r2SCAN meta-GGA run on TbRu2CP (Cmcm, orthorhombic) finished: superconducting critical temperature Tc at μ* = 0.10 without 4f magnetic moments = 0.11 K, superconducting critical temperature Tc at μ* = 0.16 without 4f magnetic moments = 0.00 K